With r2SCAN with spin–orbit coupling, we obtain for electrons in orthorhombic Mg7Ba6H26 [Immm] a thermopower at room temperature for a doping level of 1e+18 cm⁻³ of -564 uV/K, a thermopower at room temperature for a doping level of 1e+19 cm⁻³ of -367 uV/K and a thermopower at room temperature for a doping level of 1e+20 cm⁻³ of -176 uV/K.

With PET-OMAD-S (machine-learned potential), we obtain for triclinic Ga3Sb3Te4Se2 [P-1] a bulk modulus of 46 GPa.

Calculations on rhombohedral Au2Mo3Ti3 [R32] with PET-MAD-S 1.6 (machine-learned potential) (remark: without LO-TO splitting) yield an ω_max(Γ) of 282 cm^-1.

Calculations on orthorhombic Al3Sr2Si [Pmm2] with r²SCAN yield a CIE L* of 73, a CIELAB a* (+ red, − green) of 1, a CIELAB b* of 4 and a C* value in CIELAB color space of 4.

With r2SCAN+rVV10, we obtain for monoclinic ZrK2Br2Cl4 [C2/m] an effective electron mass along a* of 2.0 m0, an electron effective mass along c of 4.0 m0 and a b-axis electron effective mass of 4.1 m0.

Calculations on CsRbPbZn2S4 [Cm] with rSCAN yield a calculated E_gap of 1.9 eV.

Calculations on WAu4 [I4/m] with GGA-PBEsol (remark: doubtful: the average over energy may be far from the value at the Fermi level itself, and can even change the other way) yield a near-Fermi-level density of states (DOS, window half-width ≈ 0.2 eV) of 0.944 states/eV per atom.

Calculations on Si on La's site next to Si on La's site in hexagonal La2O3 [P-3m1] with HSE (remark: the host may rearrange around Si_La–Si_La(-2)) yield a total magnetic moment in charge state -2 of 0 Bohr magnetons.

Calculations on rhombohedral Al2In3P2Sb3 [R3m] ((0001)-plane biaxial strain: +1.5%) with r²SCAN yield a lowest optical phonon frequency at Γ (imaginary shown as negative) of 31.77 cm^-1.

With r2SCAN+rVV10 with HSE06 band edges, we obtain for Ge incorporated on the P sublattice in orthorhombic In4AsP3 [Amm2] (Wyckoff site 2b, x = 0.5, y = 0, z = 0.37, growth conditions minimizing the defect formation energy) an E_form (E_F at midgap) of 0.69 eV.

With r2SCAN+rVV10, we obtain for tetragonal MnBa4As4 [P4_2/nmc] a n(As 4p) per atom summed over filled states of 4.6 and a centroid of the occupied As 4p PDOS (E_F = 0) of -1.39 eV.

Calculations on S incorporated on the F sublattice in monoclinic Ca4Si2O7F2 [P2_1/c] (Wyckoff site 4e at 0.43, 0.51, 0.6, growth conditions giving the lowest defect formation energy) with r2SCAN with HSE06 band edges yield an E_form (E_F at midgap) of 1.99 eV.